Within r2SCAN+rVV10, the CsCl-type PrCd(111)/monoclinic Pt₃Si(110) interface is found to have an ideal work of separation (W_sep) of 3.94 J m⁻², a shortest interatomic distance across the interface of 2.72 Å and a Φ(film) − Φ(substrate) of -2.93 eV. Within r2SCAN+rVV10, the orthorhombic antiperovskite Sr₃SiO(100)/spinel ZnAl₂S₄(110) interface is found to have an ideal work of separation (W_sep) of 1.11 J m⁻², a shortest interatomic distance across the interface of 2.33 Å and an interfacial dipole of -2.17 eV. the rutile RuO₂(110)/fcc Au(110) interface, coincidence cell 3 was studied in r2SCAN+rVV10, where its ideal work of separation (W_sep) equals 1.38 J m⁻², its shortest interatomic distance across the interface equals 2.03 Å and its Φ(film) − Φ(substrate) equals 0.518 eV. Within r2SCAN+rVV10, the cubic Ir₃Ge₇(110)/fcc Cu(110) interface is found to have an ideal work of separation (W_sep) of 2.73 J m⁻², a shortest interatomic distance across the interface of 2.44 Å and a Φ(film) − Φ(substrate) of 0.242 eV. the cubic GeTe(100)/cubic IrP₃(100) interface was studied in r2SCAN+rVV10, where its ideal work of separation (W_sep) equals 1.25 J m⁻², its shortest interatomic distance across the interface equals 2.41 Å and its interfacial dipole equals -1.02 eV. Within r2SCAN+rVV10, Pm-3n V3Sb(100) on I4/mcm Fe2B(001) is found to have an ideal work of separation (W_sep) of 4.45 J m⁻², a shortest interatomic distance across the interface of 2.14 Å and a Φ(film) − Φ(substrate) of -1.80 eV. the rhombohedral La₄Ti₃O₁₂(101̄4)/cubic Si(100) interface was studied in r2SCAN+rVV10, where its ideal work of separation (W_sep) equals 1.65 J m⁻², its shortest interatomic distance across the interface equals 1.69 Å and its interfacial dipole equals -2.38 eV. the tetragonal MnO₂(100)/tetragonal Ba₂PbO₄(001) interface was studied in r2SCAN+rVV10, where its ideal work of separation (W_sep) equals 0.867 J m⁻², its shortest interatomic distance across the interface equals 2.61 Å and its interfacial dipole equals 3.24 eV. Within r2SCAN+rVV10, the cubic ZrRu(110)/tetragonal Ga₂AsP(100) [zincblende (110)] interface (remark: this method failed a lab check: work of separation) is found to have an ideal work of separation (W_sep) of 2.90 J m⁻². Within r2SCAN+rVV10, the trigonal La₂O₂S(0001)/tetragonal AgGaSe₂(101) interface is found to have an ideal work of separation (W_sep) of 0.48 J m⁻², a shortest interatomic distance across the interface of 1.83 Å and an interfacial dipole of -0.71 eV. Within r2SCAN+rVV10, the B2 YAg(100)/orthorhombic Si₂CN₄(100) interface (remark: this method failed a lab check: work of separation) is found to have an ideal work of separation (W_sep) of 2.20 J m⁻². Within r2SCAN+rVV10, the trigonal SrMg₂N₂(0001)/tetragonal ZrO₂(101) interface is found to have an ideal work of separation (W_sep) of 1.96 J m⁻², a shortest interatomic distance across the interface of 1.87 Å and an interfacial dipole of -2.83 eV. Within r2SCAN+rVV10, Fm-3m Pt(110) on Pm-3m TlCl(110), fit 2 (remark: this method failed a lab check: work of separation) is found to have an ideal work of separation (W_sep) of 1.47 J m⁻². Within r2SCAN+rVV10, the Re(0001)–Zr-terminated orthorhombic perovskite-structured SrZrO₃(101) interface (remark: this method failed a lab check: a work of adhesion's change between two substrates) is found to have a separation work of 1.52 J m⁻², an adhesion energy W_ad (capped at twice the metal's surface energy) of 1.52 J m⁻² and a Young–Dupré contact angle of 122 °. Within r2SCAN+rVV10, the fcc Pt(100)/tetragonal LiOH(001) interface (remark: this method failed a lab check: work of separation) is found to have an ideal work of separation (W_sep) of 0.533 J m⁻². Within r2SCAN+rVV10, Fd-3m Ge(110) on R-3m NaInS2(10-14), fit 2 is found to have an ideal work of separation (W_sep) of 0.652 J m⁻², a shortest interatomic distance across the interface of 2.34 Å and an interfacial dipole of 1.33 eV. Within r2SCAN+rVV10, the cubic NiAl(110)/rhombohedral KNdS₂(101̄4) interface (remark: this method failed a lab check: work of separation) is found to have an ideal work of separation (W_sep) of 0.954 J m⁻². P4/mmm MnPd(001) on Amm2 BaTiO3(100) was studied in r2SCAN+rVV10 (remark: this method failed a lab check: work of separation), where its ideal work of separation (W_sep) equals 2.39 J m⁻². the tetragonal ZrO₂(100)/cubic ZnS(100) interface was studied in r2SCAN+rVV10, where its ideal work of separation (W_sep) equals 1.09 J m⁻², its shortest interatomic distance across the interface equals 1.94 Å and its interfacial dipole equals -1.18 eV. the hexagonal LiO(0001)/tetragonal Ba₂CaWO₆(101) interface was studied in r2SCAN+rVV10, where its ideal work of separation (W_sep) equals 1.78 J m⁻², its shortest interatomic distance across the interface equals 1.80 Å and its interfacial dipole equals -0.479 eV. the cubic InP(100)/rock-salt NdN(100) interface was studied in r2SCAN+rVV10, where its ideal work of separation (W_sep) equals 1.47 J m⁻², its shortest interatomic distance across the interface equals 1.72 Å and its interfacial dipole equals 1.34 eV. Fm-3m PbSe(100) on P63mc MgTe(10-10), fit 2 was studied in r2SCAN+rVV10, where its ideal work of separation (W_sep) equals 0.394 J m⁻², its shortest interatomic distance across the interface equals 2.67 Å and its interfacial dipole equals -1.03 eV. the rock-salt KF(100)/TiO₂(112) (I4₁/amd) interface was studied in r2SCAN+rVV10, where its ideal work of separation (W_sep) equals 0.363 J m⁻², its shortest interatomic distance across the interface equals 2.63 Å and its interfacial dipole equals -0.798 eV. Within r2SCAN+rVV10, Pm-3n V3Ge(100) on Fm-3m NdS(100) is found to have an ideal work of separation (W_sep) of 1.85 J m⁻², a shortest interatomic distance across the interface of 2.32 Å and a Φ(film) − Φ(substrate) of 1.33 eV.